Computed values

Formula, Space group, Functional, Remark, Result, experiment
MgAuBi, #216, r2SCAN+rVV10, -, density 9.87 g/cm³; energy above competing phases 62 meV/atom; cohesive energy 3.05 eV/atom; states at Fermi level 0.19 per eV per atom, -
TaPdTe4, Cm, r2SCAN+rVV10, -, density 8.280 g/cm³; mean distance to the nearest neighbour 2.706 Å; lattice constant a 14.11 Å; lattice constant b 3.819 Å; lattice constant c 6.486 Å; β of the conventional cell 113.7 °, -
YVNi2Sn2, #160, r²SCAN, -, density 7.25 g/cm³; energy above competing phases 43 meV/atom; cohesive energy 4.53 eV/atom, -
Y3Co2Ni7, #166, r²SCAN, -, density 7.72 g/cm³, -
TiVN, #157, r²SCAN, -, density 5.59 g/cm³; energy above competing phases 88 meV/atom; cohesive energy 5.98 eV/atom; states at Fermi level 0.44 per eV per atom, -
CaV4O8, #8, r2SCAN+U, -, density 4.25 g/cm³; energy above competing phases 99 meV/atom, -
Al2Ge, #74, r²SCAN, -, density 3.77 g/cm³; energy above competing phases 80 meV/atom; cohesive energy 3.61 eV/atom; states at Fermi level 0.31 per eV per atom, -
ordered Ba0.5Sr0.5RuO3, #44, r²SCAN, -, density 6.890 g/cm³; mean distance to the nearest neighbour 2.118 Å; lattice constant a 5.619 Å; lattice constant b 7.933 Å; lattice constant c 5.657 Å; mean distance from the Ru site to its 6 nearest neighbours 2.001 Å, -
Ti3Te7, #12, r2SCAN+rVV10, -, density 6.09 g/cm³; energy above competing phases 24 meV/atom; cohesive energy 3.95 eV/atom; states at Fermi level 0.35 per eV per atom, -
CoPSe, #61, r2SCAN+rVV10, -, density 6.41 g/cm³; energy above competing phases -54 meV/atom; cohesive energy 4.25 eV/atom, "density = 6.39 g/cm³ (pararammelsbergite type, 298 K, X-ray density)"
CuAu-ordered In0.5Ga0.5P, #115, r²SCAN, -, density 4.474 g/cm³; mean distance to the nearest neighbour 2.425 Å; lattice constant a 4.001 Å; lattice constant c 5.716 Å; mean distance from the Ga site to its 4 nearest neighbours 2.390 Å, -
CaWBO5, C2/c, r2SCAN+U, -, density 5.99 g/cm³, -
Cs2Hg2CdSe3S, #12, r²SCAN, -, density 5.95 g/cm³; energy above competing phases 3 meV/atom; cohesive energy 2.39 eV/atom, -
SrPdPt3Ag, R3m, r²SCAN, -, density 13.29 g/cm³; mean distance to the nearest neighbour 2.843 Å; lattice constant a 5.379 Å; lattice constant c 13.28 Å; mean distance from Pd to its 6 nearest neighbours 2.703 Å; mean distance from Pt to its 6 nearest neighbours 2.694 Å, -
amorphous Hf78Si22 oxide, -, r2SCAN+rVV10, a learned potential made the glass, density 7.71 g/cm³, -
ScFe4Sn, #216, r²SCAN, -, density 7.18 g/cm³, -
Sc2GaO4, #7, r²SCAN, -, density 4.19 g/cm³; energy above competing phases 61 meV/atom; cohesive energy 6.38 eV/atom, -
MgPuO4, #65, r²SCAN, -, density 7.50 g/cm³; energy above competing phases 11 meV/atom; cohesive energy 5.49 eV/atom, -
Bi0.68Nb0.2Ti0.12Ox glass, -, r2SCAN+rVV10, a learned potential made the glass, density 7.34 g/cm³, -
Sr2Rh5B4, Fmmm, r²SCAN, -, density 7.76 g/cm³; energy above competing phases 1 meV/atom; cohesive energy 5.67 eV/atom; states at Fermi level 0.41 per eV per atom, -
W2Re3, #136, r²SCAN, -, density 20.03 g/cm³; energy above competing phases 44 meV/atom; cohesive energy 7.68 eV/atom; states at Fermi level 0.60 per eV per atom, density = 20 g/cm³ (approximate)
Rb2InLaS4, #10, r²SCAN, -, density 4.060 g/cm³; mean distance to the nearest neighbour 2.906 Å; lattice constant a 7.118 Å; lattice constant b 4.126 Å; lattice constant c 8.074 Å; β of the conventional cell 107.5 °, -
BiAlB2O6, #5, PBEsol, -, density 4.168 g/cm³; mean distance to the nearest neighbour 1.481 Å; lattice constant a 7.321 Å; lattice constant b 5.729 Å; lattice constant c 6.981 Å; β of the conventional cell 105.8 °, -
CuInSTe, #24, r²SCAN, -, density 5.496 g/cm³; mean distance to the nearest neighbour 2.451 Å; lattice constant a 5.865 Å; lattice constant b 5.913 Å; lattice constant c 11.78 Å; mean distance from the In site to its 4 nearest neighbours 2.663 Å, -